Calculated properties

Crystal; Symmetry; Functional; S (n-type, 10²⁰ cm⁻³, 300 K, τ ∝ 1/DOS) [μV/K]; Thermoelectric power for 10²⁰ holes/cm³ at 300 K in the DOS scattering model [μV/K]
SnHgAg2Te4; I-4; Boltzmann transport with scattering in proportion to the density of states (r²SCAN's bands fitted to HSE06's, with spin-orbit coupling); 47; 50